Simulation summary

Within optB88-vdW, Pb2Ti4O9F2 (space group C2/m) (+2% biaxial strain in the (010) plane, other dimensions held) (remark: doubtful) is found to have a harmonic mean of the directional hole effective masses of 3.184 m0.